DFT results

## Sc8CSe3S3 (R-3m)
r²SCAN results
elastic constant (C11): 166 GPa
elastic constant (C12): 42.7 GPa
elastic constant (C13): 53.0 GPa
elastic constant (C33): 151 GPa
elastic constant (C44): 68.4 GPa
elastic constant (C14): -17.4 GPa

## Sr3Ag4Zn2 (C2/m)
r²SCAN results
elastic constant (C11): 60.2 GPa
elastic constant (C12): 36.3 GPa
elastic constant (C13): 27.0 GPa
elastic constant (C22): 75.9 GPa
elastic constant (C23): 36.9 GPa
elastic constant (C33): 61.9 GPa

## BaMnO$_2$Se (Cmcm)
r²SCAN results
elastic constant (C11): 147 GPa
elastic constant (C12): 25.3 GPa
elastic constant (C13): 29.7 GPa
elastic constant (C22): 47.3 GPa
elastic constant (C23): 41.7 GPa
elastic constant (C33): 176 GPa

## C$_6$H$_{15}$NO$_8$ (P2$_1$)
r2SCAN+rVV10 and r2SCAN results
elastic constant (C46): 1.8 GPa

## BaYMg$_6$ (P$\bar{6}$m2)
r²SCAN results
elastic constant (C11): 40.6 GPa
elastic constant (C12): 30.7 GPa
elastic constant (C13): 16.5 GPa
elastic constant (C33): 69.1 GPa
elastic constant (C44): 12.9 GPa

## La2GeSi2 (Cmcm)
r²SCAN results
elastic constant (C44): 44.1 GPa
elastic constant (C55): 53.5 GPa
elastic constant (C66): 33.4 GPa

## Ba$_3$Zn$_4$Ga$_2$ (C2/m)
r²SCAN results
elastic constant (C44): 15.8 GPa
elastic constant (C55): 13.9 GPa
elastic constant (C66): 6.6 GPa
elastic constant (C15): 2.2 GPa
elastic constant (C25): -6.9 GPa
elastic constant (C35): 1.3 GPa

## Ti$_4$ZnAl$_5$ (P4/m)
r²SCAN results
elastic constant (C11): 217 GPa
elastic constant (C12): 63.9 GPa
elastic constant (C13): 80.0 GPa
elastic constant (C33): 183 GPa
elastic constant (C44): 118 GPa
elastic constant (C66): 77.3 GPa

## Mg$_2$CrTaN$_4$ (P2/m)
r²SCAN results
elastic constant (C11): 460 GPa
elastic constant (C12): 88.1 GPa
elastic constant (C13): 93.3 GPa
elastic constant (C22): 491 GPa
elastic constant (C23): 85.8 GPa
elastic constant (C33): 441 GPa

## BaMg$_2$Al$_2$N$_4$ (Cm)
r²SCAN results
elastic constant (C46): 1.9 GPa

## Pd$_4$AuB (C2/c)
r²SCAN results
elastic constant (C11): 226 GPa
elastic constant (C12): 137 GPa
elastic constant (C13): 148 GPa
elastic constant (C22): 236 GPa
elastic constant (C23): 147 GPa
elastic constant (C33): 215 GPa

## BiIn$_2$WO$_8$ (Cmmm)
r²SCAN results
elastic constant (C44): 64.4 GPa
elastic constant (C55): 75.8 GPa
elastic constant (C66): 28.4 GPa